{"compound": "tetragonal intermetallic HfMnAu4", "space_group": "#123", "method": "HSE12s", "cell volume V (Z = 1) [Å³]": 108.0, "volume per atom [Å³]": 18.00}
{"compound": "rhombohedral intermetallic Nb2Fe3Sn2", "space_group": "#160", "method": "PET-OMat-S (machine-learned potential)", "unit cell volume (hexagonal axes, 21 atoms) [Å³]": 335.4}
{"compound": "rhombohedral intermetallic MgYLuNi9", "space_group": "#160", "method": "DFT-r2SCAN", "volume of the unit cell (hexagonal axes, Z = 3) [Å³]": 481.8}
{"compound": "wurtzite BaO", "space_group": "P63mc", "method": "DFT-PBE", "volume of the unit cell (Z = 2) [Å³]": 105.2}
{"compound": "orthorhombic intermetallic TiNbPd4", "space_group": "#65", "method": "DFT-HSE06", "cell volume V (Z = 2) [Å³]": 185.6}
{"compound": "triclinic ordered AgCdInTe0.5Se2.5", "space_group": "#1", "method": "DFT-PBEsol", "cell volume V (12 atoms) [Å³]": 342.2, "volume per atom [Å³]": 28.52}
{"compound": "tetragonal rhodium gold germanide Rh2AuGe", "space_group": "#123", "method": "DFT-r2SCAN", "cell volume (Z = 1) [Å³]": 59.53, "volume per atom [Å³]": 14.88}
{"compound": "Pd12Cu3Ga", "space_group": "P4/mmm", "method": "DFT-r2SCAN", "unit cell volume (Z = 1) [Å³]": 228.2, "volume per atom [Å³]": 14.26}
{"compound": "CsKLaBiSe4", "space_group": "P2/m", "method": "DFT-HSE06", "unit cell volume [Å³]": 270.6, "number of formula units Z": 1}
{"compound": "orthorhombic TlCuZrSeS2", "space_group": "#63", "method": "DFT-r2SCAN", "cell volume (24 atoms) [Å³]": 550.8, "volume per atom [Å³]": 22.95}
{"compound": "tetragonal UGeTe", "space_group": "#129", "method": "DFT-r2SCAN", "unit cell volume [Å³]": 155.2, "number of formula units Z": 2}
{"compound": "UPt2Si", "space_group": "Cmcm", "method": "DFT-r2SCAN", "cell volume [Å³]": 284.8, "number of atoms in the cell": 16}